Simulation summary

| crystal | space group | functional | density of states effective mass for electrons m<sub>de</sub> with the HSE06 hybrid functional [mₑ] |
|---|---|---|---|
| IrSbTe | P2<sub>1</sub>3, no. 198 | HSE06 with spin-orbit coupling where it matters, at 300 K | 0.71 |
| Ga<sub>4</sub>Al<sub>2</sub>O<sub>9</sub> | P-3c1, no. 165 | HSE06 with spin-orbit coupling where it matters, at 300 K | 0.31 |